[r2SCAN+rVV10] Pb(001) on LiNbO3(11−20) (lithium niobate structure): interface spacing = 2.65 Å
[r2SCAN meta-GGA] Ti₆VBi₂ (P6̄2m): maximum ρλ over the transport axes = 38.6 ×10⁻¹⁶ Ω m²
[r2SCAN meta-GGA] Rb₃Pa₃UN₈ (R3̄m): electron effective mass m* = 4.70 m_e
[r2SCAN meta-GGA] CrV₂Te₃Se (Cm): Cr magnetic moment = 3.27 μB, Se magnetic moment = -0.10 μB
[AFQMC on cohesion (with the RPA's size correction)] InGaAsP (R3m): cohesive energy from auxiliary-field quantum Monte Carlo = 3.354 eV atom⁻¹, ratio of the correlation contribution to the total cohesive energy = 49 %
[r2SCAN meta-GGA] ZrCoGe (P6̄2m): Co quadrupolar coupling magnitude = 15.5 MHz, highest Co NQR frequency = 3.30 MHz
[r2SCAN meta-GGA] Ta₅W (C2/m): ε″ (interband, 3 eV) = 17, ε″ (interband, 5 eV) = 15
[r2SCAN meta-GGA] Ca₃SbBO₃ (P6₃/mmc): atomic volume = 18.2 Å³ per atom
[r2SCAN+rVV10] Rb₁₃Ag₂P₅ (P3̄m1): volumetric mass density = 3.66 g/cm^3, E_compound − E_competing phases = 4 meV per atom, cohesive energy per atom = 2.09 eV atom⁻¹
[HSE06 hybrid DFT] (102)-oriented HgBeTe₂ surface (I4̄2d), outermost layer Te, subsurface Hg₂Be₂Te₂, from the bulk band edges: surface EA = 3.60 eV
[r2SCAN meta-GGA] Ca3MgO (Pm-3m): ε″ (interband, 3 eV) = 6.3, ε″ (interband, 5 eV) = 2.2
[r2SCAN+U+rVV10] NiMn₅Cl₁₂ (C2/m): atomic volume = 22.4 Å³ per atom
[HSE06 hybrid DFT] Sr₂FeAmO₆ (Fm3̄m): computed bandgap energy = 2.40 eV
[r2SCAN with spin–orbit coupling] K4AuBrCl2 (P2/m): r2SCAN band gap with spin-orbit coupling = 3.42 eV
[r2SCAN meta-GGA] Sc5Ru4Ir (P4/mmm): optical absorption per unit volume of a small spherical particle in water between 400 and 700 nm = 16 μm²/μm³, optical absorption per unit volume of a small spherical particle in water between 700 and 1350 nm = 8.7 μm²/μm³
[r2SCAN meta-GGA] ScAgZn4 (F-43m): ε″ (interband, 0.5 eV) = 78, ε″ (interband, 0.75 eV) = 20, ε″ (interband, 1 eV) = 28, ε″ (interband, 1.25 eV) = 29, ε″ (interband, 1.5 eV) = 41, ε″ (interband, 2 eV) = 17